Computed values

compound; space group; functional; result
Cs3IrO4; I4/mmm; r2SCAN meta-GGA; "volume of the conventional unit cell 366.1 Å³; number of formula units Z 2; volume per atom 22.88 Å³"
hexagonal delafossite copper scandium oxide; -; r2SCANh; "volume of the conventional unit cell 101.4 Å³; number of atoms in the cell 8"
Al4PoSr2Te7; C2; r2SCAN+rVV10; volume of the conventional unit cell (Z = 2) 936.0 Å³
CuO6Y3; P2/m; GGA-PBEsol; "volume of the conventional unit cell (Z = 1) 124.1 Å³; volume per atom 12.41 Å³"
Ge2IrNi2W; P4mm; GGA-PBEsol; volume of the conventional unit cell (6 atoms) 79.33 Å³
AgCl6Rb2Y; Fm-3m; r2SCAN+rVV10; "volume of the conventional unit cell 1174 Å³; number of atoms in the cell 40"
Ag2HfLiNaS4; P-42m; SCAN; "volume of the conventional unit cell 217.6 Å³; number of atoms in the cell 9"
Co3NiSi2V2; Pn-3m; r2SCAN meta-GGA; volume of the conventional unit cell (Z = 2) 179.2 Å³